Simulation summary

HISS predicts that chalcopyrite ZnGeAs2 [I-42d] (using the r²SCAN-relaxed structure) has a calculated band gap of 1.39 eV. In the lab, it shows a band gap of 1.15 eV (chalcopyrite, 300 K).
PET-MAD-S 1.6 (machine-learned potential) predicts that tetragonal TaNbPd [P4/nmm] has a softest optical mode frequency at q = 0 (negative if unstable) of 73.73 cm^-1.
r2SCAN+rVV10 gives monoclinic InSb2Se3 [C2/m] a rigidity modulus of 12 GPa and a Young's modulus (Y) of 31 GPa.
r2SCAN+U+rVV10 gives monoclinic Ag2CuBr6 [P21/c] a 4d orbital population per Ag atom (occupied states) of 9.6, a centroid of the occupied Ag 4d PDOS (E_F = 0) of -3.63 eV, a 3d orbital population per Cu atom (occupied states) of 9.5, a centroid of the occupied Cu 3d PDOS (E_F = 0) of -3.66 eV, a 4p orbital population per Br atom (occupied states) of 5.4 and a centroid of the occupied Br 4p PDOS (E_F = 0) of -2.35 eV.